When tetragonal ZrCo2Cu [No. 123] is calculated with r2SCAN, the small-sphere absorption in water over the 400–700 nm range is 8.0 μm²/μm³ and the small-sphere absorption in water over the 700–1350 nm range is 2.7 μm²/μm³. When hexagonal WMoRu6 [No. 187] is calculated with PET-MAD-S 1.6 (machine-learned potential), the frequency of the lowest Γ-point optical mode (negative values denote imaginary frequencies) is 100.7 1/cm. When monoclinic HfTiS3Se [No. 8] (shear strain of +5.4% between the [001] and [010] directions) is calculated with r2SCANh, the calculated band-gap energy is 0.8 eV. When 2-MnP4 is calculated with r2SCAN+D4, the Mn spin magnetic moment m_s is 0.00 μ_B. When monoclinic PNO2F6 [No. 12] (at a pressure of 1 GPa) is calculated with GW (G0W0 from r2SCAN), the calculated band-gap energy is 9.7 eV. We ran r2SCAN on BaRhGe2 [Cmcm] and found that its modulus of rigidity is 31.3 GPa, its elastic modulus (E) is 82.9 GPa, its transverse contraction ratio is 0.32, its volumetric mass density is 7.01 g cm⁻³, its bulk modulus is 76.9 GPa and its universal anisotropy index A^U is 0.30. We ran rSCAN on rhombohedral Ba2SbBr [No. 166] and found that its calculated band-gap energy is 1.2 eV. When a Ti interstitial in monoclinic TiSi2O6 [No. 15] (under the most favorable growth conditions for the defect) is calculated with r2SCAN with HSE06 band edges (remark: further charges may be stable), the defect formation energy of the +4 charge state for E_F at the valence band edge is -10.98 eV, the defect formation energy of the +3 charge state for E_F at the valence band edge is -9.67 eV, the defect formation energy of the +2 charge state for E_F at the valence band edge is -6.64 eV and the defect formation energy of the +1 charge state for E_F at the valence band edge is -3.02 eV. We ran r2SCAN on tetragonal TiFeRh2 [No. 123] and found that its interband ε_2 averaged over 800–2500 nm is 36. When N on O's site in Mg2SiO4 [P-3m1] (site 2d at 1/3 2/3 0.73) is calculated with r2SCAN with HSE06 band edges, the charge-state transition level (-1/0) referenced to the VBM is 2.77 eV and the charge-state transition level (-1/0) under the CBM is 3.89 eV. We ran r2SCAN on zavaritskite (BiOF) [No. 129] and found that its ΔE_f is -1.9 eV atom⁻¹. We ran LDA on rhombohedral ZrTi3S8 [No. 166] (at a pressure of 3 GPa) and found that its frequency of the lowest Γ-point optical mode (negative values denote imaginary frequencies) is 63.40 1/cm. When trigonal AgAl2 [No. 156] is calculated with r2SCAN, the Re(ε) at 633 nm is -29 and the dielectric loss factor ε″ at 633 nm wavelength is 25. We ran r2SCAN on trigonal SrMgCu2Zn2 [No. 164] and found that its DOS within ~0.2 eV of E_F is 0.428 states/eV per atom. When KTlSr2Cl6 [R3] is calculated with r2SCAN+rVV10, the zz component of the K electric-field-gradient tensor in its principal axis system is 0.88 ×10²¹ V/m², the asymmetry parameter of the electric field gradient at K is 0.00, the K quadrupolar coupling constant C_Q (absolute value) is 1.29 MHz, the K NQR frequency ν_NQR (highest line) is 0.643 MHz, the zz component of the Tl electric-field-gradient tensor in its principal axis system is 4.40 ×10²¹ V/m² and the asymmetry parameter of the electric field gradient at Tl is 0.00. We ran HSE06 + spin-orbit coupling on trigonal Ca3Te2S [No. 164] and found that its undoped thermopower S at 900 K with relaxation time inversely proportional to the DOS is 250 μV K⁻¹. We ran r2SCAN on trigonal MgAu2ZnAl [No. 156] and found that its ρλ product along the least favorable axis is 15.5 ×10⁻¹⁶ Ω m². We ran r2SCAN+rVV10 on trigonal W2MoTe4S2 [No. 156] and found that its interband imaginary permittivity ε″ at 3 eV is 12 and its interband imaginary permittivity ε″ at 5 eV is 14. When orthorhombic Sc3Ni4Sn2Si2 [No. 71] is calculated with r2SCAN (remark: metallic, and in good metals electrons carry most of the heat), the Pugh's ductility index (B/G) is 1.62, the longitudinal sound velocity is 6.02 km/s, the transverse sound velocity is 3.50 km/s, the average speed of sound is 3.89 km/s, the θ_Debye is 460 K and the minimum lattice thermal conductivity κ_min is 1.1 W/(m K). When monoclinic CsNaTeBr4Cl2 [No. 5] is calculated with HSE12, the bulk elastic modulus is 9 GPa. When an orthorhombic Ti3S(110) slab [No. 63] (slab thickness = 9.4 Å) is calculated with LDA, the DOS within ~0.2 eV of E_F is 0.903 states/eV per atom. When Bi6TeO12 [R-3] is calculated with r2SCAN, the ΔE_f is -1.3 eV atom⁻¹. We ran r2SCAN on monoclinic Ca2AlAsO6 [No. 14] and found that its atomic volume is 10 Å³/atom. We ran HSE06 on orthorhombic Gd2CoIrB4 [No. 31] and found that its calculated minimum direct band gap is 0.70 eV.